First-principles data

Task: estimate the r2SCAN+SOC result for SrCaS6 (strontium calcium sulfide) (No. 81).
Answer: volume of the conventional unit cell 172.4 Å³ and number of formula units Z 1

Task: estimate the r2SCAN+D3(BJ) result for Sb4As2TeS3 (No. 8).
Answer: volume of the unit cell 520.9 Å³, number of atoms in the cell 20 and volume per atom 26.04 Å³

Q: What does r2SCAN give for V6CrAl (Pm-3)?
A: The volume of the unit cell is 106.7 Å³ and the number of formula units Z is 1.

Q: What does mBEEF give for TaNbMo2P4 (tantalum niobium molybdenum phosphide) (No. 25)?
A: The volume of the unit cell is 118.5 Å³ and the number of formula units Z is 1.

Q: What does RPBE give for 6H-Ba3ZnSb2O9?
A: The conventional cell volume (Z = 2) is 462.9 Å³ and the volume per atom is 15.43 Å³.

Task: estimate the PBEsol result for TlCu3O2 (thallium copper oxide) (No. 164) (remark: doubtful: it relaxed to a cell whose proportions differ from the given one's by over 8%).
Answer: volume of the conventional unit cell (Z = 1) 91.05 Å³

Q: What does PBE+D3(BJ) give for NbCl5 (niobium chloride) (No. 63)?
A: The unit cell volume (Z = 4) is 621.3 Å³ and the volume per atom is 25.89 Å³.

Q: What does PBEsol give for Ga2BiSbO8 (Immm)?
A: The conventional cell volume is 272.1 Å³, the number of formula units Z is 2 and the volume per atom is 11.34 Å³.

Task: estimate the r2SCAN result for CdSc2O4 (cadmium scandium oxide) (No. 227).
Answer: unit cell volume (56 atoms) 728.6 Å³ and volume per atom 13.01 Å³

Task: estimate the r2SCAN result for Co2As (cobalt arsenide) (No. 189).
Answer: volume of the unit cell 108.5 Å³ and number of atoms in the cell 9

Task: estimate the r2SCAN+D3(BJ) result for Hf3ReS8 (hafnium rhenium sulfide) (No. 25).
Answer: volume of the unit cell 248.9 Å³ and number of formula units Z 1

Q: What does r2SCAN give for Te (No. 19)?
A: The conventional cell volume (16 atoms) is 630.0 Å³.

Task: estimate the PET-MAD-S 1.6 (machine-learned potential) result for intermetallic Ag4Zn4In3Ga (No. 156).
Answer: volume of the unit cell 218.5 Å³ and number of formula units Z 1

Task: estimate the PBE result for TaNb3As2P2 (Cm).
Answer: unit cell volume 269.7 Å³ and number of formula units Z 2

Task: estimate the PET-MAD-S 1.6+D3(BJ) (machine-learned potential) result for Cu2SnBr6 (copper tin bromide) (No. 148).
Answer: conventional cell volume (hexagonal axes, Z = 3) 733.1 Å³

Task: estimate the PBEsol result for intermetallic MoCo (No. 11).
Answer: volume of the unit cell (8 atoms) 102.2 Å³

Q: What does rev-vdW-DF2 give for WVS4 (P-6m2)?
A: The unit cell volume is 105.1 Å³, the number of atoms in the cell is 6 and the volume per atom is 17.52 Å³.

Q: What does r2SCAN+rVV10 give for Ba4AsBr5 (Immm)?
A: The volume of the conventional unit cell is 791.8 Å³, the number of atoms in the cell is 20 and the volume per atom is 39.59 Å³.

Q: What does PBEsol give for MgCd2BeSe4 (magnesium cadmium beryllium selenide) (No. 6)?
A: The unit-cell volume (8 atoms) is 196.1 Å³.

Task: estimate the r2SCAN result for Zr2ZnB2 (zirconium zinc boride) (No. 65).
Answer: conventional cell volume (Z = 2) 135.7 Å³

Task: estimate the HSE06+D3 result for PtS2 (platinum sulfide) (No. 164).
Answer: conventional cell volume 51.15 Å³ and number of atoms in the cell 3

Task: estimate the SevenNet-l3i5 (machine-learned potential) result for BaPtBiO6 (barium platinum bismuth oxide) (No. 163).
Answer: volume of the unit cell 307.5 Å³ and number of formula units Z 2

Q: What does r2SCAN+D3(BJ)-ATM give for C54 TiGe2 (No. 70)?
A: The unit-cell volume (Z = 8) is 375.0 Å³ and the volume per atom is 15.62 Å³.

Task: estimate the r2SCAN+rVV10 result for CuGe2Sb2 (No. 156).
Answer: unit cell volume 1840 Å³, number of atoms in the cell 80 and volume per atom 23.00 Å³